First-principles data

crystal; functional; remark; result
BiOCl/MoxW1−xS2 (x = 0.25) van der Waals heterostructure; r2SCAN+rVV10; -; "binding energy 14.1 meV/Å²; spacing 3.32 Å; interface dipole -0.0622 eV"
WSi2N4 on SnSb2Te4; r2SCAN+rVV10; -; "binding energy 16.45 meV/Å²; spacing 3.542 Å; interface dipole -0.154 eV"
CaFI on SnS2; r2SCAN+rVV10; -; "binding energy 10.5 meV/Å²; spacing 3.66 Å; interface dipole -0.0454 eV"
PbBi2Te4 on In2Se3-up; r2SCAN+rVV10; -; "binding energy 13.5 meV/Å²; spacing 3.53 Å; interface dipole -0.164 eV"
BiTeCl on In2Se3-oct; r2SCAN+rVV10; -; "binding energy 10.19 meV/Å²; spacing 3.348 Å"
ScOBr/BiTeI van der Waals heterostructure; r2SCAN+rVV10; -; "binding energy 9.21 meV/Å²; spacing 3.62 Å; interface dipole -0.0336 eV"
SnSe on PbI2; r2SCAN+rVV10; -; "binding energy 13.09 meV/Å²; spacing 3.558 Å; interface dipole 0.077 eV"
SnO/In2Se3-oct van der Waals heterostructure; r2SCAN+rVV10; -; "binding energy 11.2 meV/Å²; spacing 3.79 Å; interface dipole -0.266 eV"
InSe/GeH van der Waals heterostructure; r2SCAN+rVV10; -; "binding energy 7.89 meV/Å²; spacing 2.687 Å; interface dipole 0.004 eV"
PbBi2Te4/antimonene van der Waals heterostructure; r2SCAN+rVV10; unreliable, as it has next to no gap; "binding energy 13.1 meV/Å²; spacing 3.70 Å; interface dipole 0.0656 eV"
WS2/GaSe van der Waals heterostructure; r2SCAN+rVV10; -; "binding energy 14.82 meV/Å²; spacing 3.518 Å; interface dipole 0.049 eV"